r²SCAN+SOC gives CdSnAsP (Cc) (remark: The undoped crystal's own electrons and holes change the coefficient by 10 μV/K or more up to 10¹⁸ per cm³ at 600 K and up to 10¹⁹ at 900 K, and the second set's often at heavier doping and lower temperature too. Those values, of which some even have their sign reversed, hang on the gap, and on giving electrons and holes the same relaxation time. r2SCAN usually makes a gap too narrow. HSE06 gives these bands a gap of 0.74 eV) an intrinsic Seebeck coefficient at 300 K of -482 μV K⁻¹, an intrinsic Seebeck coefficient at 600 K of -244 μV K⁻¹ and an intrinsic Seebeck coefficient at 900 K of -155 μV K⁻¹.
r²SCAN+rVV10 predicts that NH4HCO2 (Pc) has a compression modulus of 19 GPa.
r²SCAN+SOC predicts that holes in the valence band of RuSbP (Pmn2_1) (remark: The undoped crystal's own electrons and holes change the coefficient by 10 μV/K or more up to 10¹⁸ per cm³ at 300 K, up to 10²⁰ at 600 K and up to 10²⁰ at 900 K, and the second set's often at heavier doping and lower temperature too. Those values hang on the gap, and on giving electrons and holes the same relaxation time. r2SCAN usually makes a gap too narrow. HSE06 gives these bands a gap of 0.61 eV) has a largest ratio of power factor to scattering time at 300 K with a thermopower of at least 100 μV/K in magnitude of 8.1 ×10¹⁰ W/(m K² s).
r²SCAN+rVV10 with HSE06 band edges predicts that hexagonal CdSe(11-20) on LaVO4(001) has a band offset VBM(film) − VBM(substrate) of 2.77 eV and a band offset CBM(film) − CBM(substrate) of -0.894 eV.
r2SCAN meta-GGA predicts that Na3ReO5 (P3_121) has an electron polaron coupling constant α of 12.4, a hole–LO-phonon Fröhlich coupling αh of 23.5 and an average LO phonon energy of 40 meV.
r2SCAN meta-GGA gives Zr4AuInN2 (P-6m2) a product of resistivity and electron mean free path along the least favourable axis of 39.4 ×10⁻¹⁶ Ω m².
r²SCAN+rVV10 predicts that Fr2GeAs2 (Ibam) has a main component Vzz of the EFG tensor at Fr of 15.5 ×10²¹ V/m², an EFG asymmetry parameter η at the Fr site of 0.89, a main component Vzz of the EFG tensor at Ge of -0.96 ×10²¹ V/m², an EFG asymmetry parameter η at the Ge site of 0.57, a magnitude of the Ge quadrupole coupling constant of 4.55 MHz and a highest zero-field quadrupole resonance frequency of the Ge nuclei of 0.739 MHz.
r2SCAN meta-GGA gives the (10-10) surface of Sr5Al5Si (P-6m2) a γ_surf of 0.68 J m⁻².
r2SCAN meta-GGA predicts that Rb3K2AgF6 (C2/m) has an energy above the hull (EAH) of 31 meV/atom, an E_coh of 3.59 eV per atom and a mass per unit volume of 3.93 g/cm³.
r2SCAN meta-GGA predicts that Na4IrSbO6 (C2) has a 2p orbital population per O atom (occupied states) of 5.1 and an occupied O 2p band centre relative to the VBM of -4.02 eV.
r2SCAN meta-GGA predicts that Ba3Al4O9 (P-1) has a VB1–VB2 splitting of 0.02 eV.
r2SCAN meta-GGA gives PuCoGeH2 (Cmcm) a total magnetic moment per atom of 1.19 Bohr magnetons per atom.